- Ta2CoSe5 in Cmcm: r2SCAN+rVV10 states at Fermi level with spin-orbit coupling 0.23 per eV per atom